DFT results

Crystal, Space group, Theory, Result
C28H22Cl2N4O8Re2, P-1, r2SCAN+rVV10, electron DOS effective mass 11 m_0; conduction-band effective DOS at 300 K 9.8e+20 per cm³; energy distance from the lowest conduction band to the next 0.03 eV; valence-band density-of-states effective mass 16 m_0; hole effective density of states (Nv) at 300 K 1.6e+21 per cm³; energy offset between the first and second valence bands 0.03 eV
C19H10O3, P-1, r2SCAN+rVV10, electron DOS effective mass 7.9 m_0; conduction-band effective DOS at 300 K 5.5e+20 per cm³; energy distance from the lowest conduction band to the next 0.28 eV; hole mass 2.6 m_0; valence-band density-of-states effective mass 2.2 m_0; hole effective density of states (Nv) at 300 K 8.4e+19 per cm³
SnPbLi₂Br₆, "R3, #146", r2SCAN+rVV10, electron DOS effective mass 7.1 m_0; conduction-band effective DOS at 300 K 4.8e+20 per cm³; energy distance from the lowest conduction band to the next 0.07 eV; hole mass 5.1 m_0; valence-band density-of-states effective mass 11 m_0; hole effective density of states (Nv) at 300 K 9.6e+20 per cm³
U₂YRb₃Te₆, "C2/m, #12", r2SCAN+rVV10, electron DOS effective mass 0.76 m_0; conduction-band effective DOS at 300 K 1.7e+19 per cm³; energy separation to the next conduction band of the same spin 0.22 eV; separation between E_c↑ and E_c↓ 0.29 eV; hole mass 7.5 m_0; valence-band density-of-states effective mass 9.0 m_0
LaNdH2I4, P-6m2, r2SCAN+rVV10, electron DOS effective mass 2.5 m_0; conduction-band effective DOS at 300 K 9.8e+19 per cm³; energy distance from the lowest conduction band to the next 0.32 eV; hole mass 2.3 m_0; valence-band density-of-states effective mass 3.5 m_0; hole effective density of states (Nv) at 300 K 1.7e+20 per cm³
NbAgRb₂S₄, "Fddd, #70", r2SCAN+rVV10, electron DOS effective mass 6.2 m_0; conduction-band effective DOS at 300 K 3.8e+20 per cm³; energy distance from the lowest conduction band to the next 0.00 eV; hole mass 1.8 m_0; valence-band density-of-states effective mass 3.3 m_0; hole effective density of states (Nv) at 300 K 1.5e+20 per cm³
BaTi(PO4)2, P-3m1, r2SCAN, electron DOS effective mass 2.1 m_0; conduction-band effective DOS at 300 K 7.8e+19 per cm³; energy distance from the lowest conduction band to the next 0.22 eV; hole mass 3.6 m_0; valence-band density-of-states effective mass 16 m_0; hole effective density of states (Nv) at 300 K 1.6e+21 per cm³
Sc₂PbS₄, "Pnma, #62", r2SCAN, electron DOS effective mass 1.4 m_0; conduction-band effective DOS at 300 K 4.2e+19 per cm³; energy distance from the lowest conduction band to the next 0.00 eV; hole mass 0.96 m_0; valence-band density-of-states effective mass 2.0 m_0; hole effective density of states (Nv) at 300 K 7.1e+19 per cm³
TaTiBa₂S₆, "R3̄m, #166", r2SCAN, electron DOS effective mass 0.97 m_0; conduction-band effective DOS at 300 K 2.4e+19 per cm³; energy distance from the lowest conduction band to the next 0.00 eV; hole mass 1.5 m_0; valence-band density-of-states effective mass 4.4 m_0; hole effective density of states (Nv) at 300 K 2.3e+20 per cm³
AcFrF₄, "P4/mmm, #123", r2SCAN, electron DOS effective mass 0.49 m_0; conduction-band effective DOS at 300 K 8.6e+18 per cm³; energy distance from the lowest conduction band to the next 1.72 eV; hole mass 2.9 m_0; valence-band density-of-states effective mass 6.4 m_0; hole effective density of states (Nv) at 300 K 4.1e+20 per cm³
InO2H, Pnnm, r2SCAN, electron DOS effective mass 0.26 m_0; conduction-band effective DOS at 300 K 3.4e+18 per cm³; energy distance from the lowest conduction band to the next 4.75 eV; hole mass 2.8 m_0; valence-band density-of-states effective mass 7.8 m_0; hole effective density of states (Nv) at 300 K 5.5e+20 per cm³
NaLi4ReO6, C2/m, r2SCAN, electron DOS effective mass 3.6 m_0; conduction-band effective DOS at 300 K 1.7e+20 per cm³; energy distance from the lowest conduction band to the next 0.18 eV; hole mass 3.7 m_0; valence-band density-of-states effective mass 12 m_0; hole effective density of states (Nv) at 300 K 1e+21 per cm³